Simulation summary

r2SCAN+rVV10 run on tetragonal ThOSe (No. 129) finished: total spin moment = 0.00 μB per formula unit
DFT (PBEsol) run on Sr3(BO3)2 (R-3c) finished: total spin moment = 0.00 μB per formula unit
DFT-LDA run on SrHfFe4Ge4 (C2/m) (remark: another spin order may be lower) finished: total spin moment = 6.25 μB per formula unit
HSE06+D3 run on LiGeN (R3m) finished: total spin moment = 0.00 μB per formula unit